Calculations on PdRh₂Si (space group P4/mmm) with r2SCAN meta-GGA yield an optical dielectric constant (real part, 633 nm) of -9.5 and an absorptive part ε2 of the complex permittivity for 633 nm light of 20.
Calculations on SnScLa (space group P4/nmm) with r2SCAN meta-GGA yield an optical dielectric constant (real part, 633 nm) of 9.2 and an absorptive part ε2 of the complex permittivity for 633 nm light of 17.
Calculations on LiMgGa4 (space group P-6m2) with r2SCAN meta-GGA yield an optical dielectric constant (real part, 633 nm) of 21 and an absorptive part ε2 of the complex permittivity for 633 nm light of 22.
Calculations on Ga₂Pd₅Ge (space group Pbam) with r2SCAN meta-GGA yield an optical dielectric constant (real part, 633 nm) of -3.6 and an absorptive part ε2 of the complex permittivity for 633 nm light of 18.
With r2SCAN meta-GGA, we obtain for Ir₂NiY₄ (space group R3̄m) an optical dielectric constant (real part, 633 nm) of -2.7 and an absorptive part ε2 of the complex permittivity for 633 nm light of 15.
Calculations on high-temperature cubic SnNi₃ with r2SCAN meta-GGA yield an optical dielectric constant (real part, 633 nm) of -4.0 and an absorptive part ε2 of the complex permittivity for 633 nm light of 13.
With r2SCAN meta-GGA, we obtain for LaSnGe (space group Cmcm) an optical dielectric constant (real part, 633 nm) of 0.06 and an absorptive part ε2 of the complex permittivity for 633 nm light of 14.
With r2SCAN meta-GGA, we obtain for Mn₂WV (space group P4/mmm) an optical dielectric constant (real part, 633 nm) of 4.3 and an absorptive part ε2 of the complex permittivity for 633 nm light of 19.
With r2SCAN meta-GGA, we obtain for Ga₄BeIr₅ (space group P4/mmm) an optical dielectric constant (real part, 633 nm) of 2.1 and an absorptive part ε2 of the complex permittivity for 633 nm light of 16.
Calculations on Au2Ga (space group P21/m) with r2SCAN meta-GGA yield an optical dielectric constant (real part, 633 nm) of -10 and an absorptive part ε2 of the complex permittivity for 633 nm light of 20.
Calculations on In5Bi6 (space group Immm) with r2SCAN+rVV10 yield an optical dielectric constant (real part, 633 nm) of -23 and an absorptive part ε2 of the complex permittivity for 633 nm light of 30.
Calculations on ordered CaMg₀.₅Zn₁.₅In₂ (space group P4̄m2) with r2SCAN meta-GGA yield an optical dielectric constant (real part, 633 nm) of -5.4 and an absorptive part ε2 of the complex permittivity for 633 nm light of 24.